Computed values

compound; symmetry; case; theory; remark; result
C₁₃H₁₂N₄O₉S; P1̄, #2; -; r2SCAN+rVV10; -; "energy above the convex hull 358 meV/atom; cohesive energy Ec 4.85 eV per atom; volumetric mass density 1.80 g/cc"
Ga2MoWO8F2; P-4m2; +0.8% uniaxial strain along [100]; PET-OMat-S+D3(BJ) (machine-learned potential); -; lowest zone-centre optic mode frequency (negative when imaginary) 45.02 cm^-1
ZnC₂O₄·4H₂O; P3₁21, #152; -; DFT-HSE06; -; calculated bandgap energy 5.21 eV
Ba₃SrTa₂O₉; P6₃/mmc, #194; (0001)-oriented surface; DFT-r2SCAN; -; γ_surf 0.91 J/m2
C₆H₅AsN₂S₂; P1̄, #2; -; r2SCAN+rVV10; -; "number of 2p electrons per carbon atom in filled states 2.9; DOS-weighted average of E − E_VBM over occupied C 2p states -4.95 eV; number of 1s electrons per hydrogen atom in filled states 0.7; DOS-weighted average of E − E_VBM over occupied H 1s states -6.16 eV; number of 4s electrons per arsenic atom in filled states 1.6; DOS-weighted average of E − E_VBM over occupied As 4s states -9.59 eV"
CaC2-type BaO₂; -; -; DFT-PBEsol; doubtful: it relaxed to a cell whose proportions differ from the given one's by over 8%; CBM effective mass 0.56 m_e
K2PtSiTe4; I4/mcm; -; r2SCAN+rVV10; -; "volumetric mass density 5.38 g/cc; energy relative to competing phases 77 meV/atom; cohesive energy Ec 3.51 eV per atom"
NaAlTe₂; I4/mcm, #140; -; DFT-r2SCAN; -; net magnetization 0.00 μB/atom
ordered Hf₀.₂Ti₀.₈S₂; P3̄m1, #164; -; HSE06+D3(BJ); doubtful: it includes the strain energy of another functional's geometry; formation enthalpy -1.59 eV per atom
MgAg₈Ga₂; C2/m, #12; -; DFT-r2SCAN; -; "unscreened free-carrier plasma energy ħω_p 6.91 eV; minimum unscreened ħω_p over polarizations 6.52 eV; ħω of the lowest plasmon 8.62 eV; plasmonic quality factor −ε1/ε2 at 633 nm 1.3; opaque-surface solar absorptance α_sol 20 %; visible light transmission (VLT) through a 10 nm film 28 %"
4H-SiC covered by a-Lu₂Si₂O₇; -; -; r2SCAN with hybrid band edges; a learned potential made the glass; valence-band edge of 4H-SiC above that of Lu₂Si₂O₇ 2.694 eV
Li₄BiInO₆; P2/c, #13; -; DFT-r2SCAN; -; "volumetric mass density 5.99 g/cc; energy relative to competing phases 9 meV/atom; cohesive energy Ec 4.09 eV per atom"
CaIr₃B₂; P6/mmm, #191; (202̄1)-oriented surface; DFT-r2SCAN; -; γ_surf 2.06 J/m2
FeNbVO₆; P1, #1; -; DFT-PBEsol; -; net magnetization 0.44 μB/atom
RbMnThSe₃; Cmcm, #63; -; DFT-HSE06; -; calculated band gap in one spin channel 2.75 eV
Hg₂O(NO₃); P2₁/c, #14; -; r2SCAN+rVV10; -; "ratio of bulk to shear moduli (K/G) 3.87; longitudinal wave velocity 2.79 km s⁻¹; S-wave velocity VS 1.22 km s⁻¹; average sound speed v_avg 1.38 km s⁻¹; Debye characteristic temperature 168 K; lower limit of lattice thermal conductivity 0.49 W m-1 K-1"